Computed values

a-LaAlO3, electrons trapped by the film itself, averaged over sites by HSE06 (remark: this method missed its lab check; a learned potential made the glass) → vertical level above valence band (charge -1 to 0) 3.67 eV, vertical level below conduction band (charge -1 to 0) 1.59 eV, vertical level above valence band (charge -2 to -1) 3.92 eV, vertical level below conduction band (charge -2 to -1) 1.35 eV